First-principles data

| Crystal | Space group | Functional | ⟨ε∞⟩ |
|---|---|---|---|
| Cu2HgSiSe4 | No. 31 | r2SCAN meta-GGA | 10.50 |
| SrV2F12 | No. 115 | r²SCAN+rVV10 and r²SCAN | 2.32 |
| CuSiAsS | No. 160 | r2SCAN meta-GGA | 10.30 |